Within PET-MAD-S 1.6 (machine-learned potential), Ga<sub>3</sub>AlP<sub>2</sub>As<sub>2</sub> in #160 is found to have a volume of the conventional unit cell (hexagonal axes) of 516.8 Å³ and a number of formula units Z of 3.